First-principles data

* HfNi₄As₂ (P4₂/mnm, no. 136): r2SCAN meta-GGA resistivity temperature coefficient α at 300 K 0.36 % per K, electrical resistivity at 77 K 8.0 micro-ohm cm, 8 nm wire resistivity at 300 K along the best of three axes 44 micro-ohm cm, current-weighted electron mean free path at 300 K 2.9 nm, Drude momentum relaxation time at 300 K 8.8 fs, κ_e (Wiedemann–Franz, 300 K) 15 W/(m·K)
* BaFe₄InO₇ (P2₁, no. 4): r2SCAN+U electron effective mass 0.40 m0